DFT results

With DFT (r2SCAN), we obtain for Rb2CuC2O6 [No. 12] a net moment of 0.00 μB per atom.

Calculations on Mg2SiO4 [No. 74] with DFT (r2SCAN) yield a net moment of 0.00 μB per atom.

Calculations on Cs3Cu2F7 [I4/mmm] with r2SCAN+U yield a net moment of 0.00 μB per atom.

Calculations on GaIn2La5 [No. 55] with DFT (r2SCAN) yield a net moment of 0.00 μB per atom.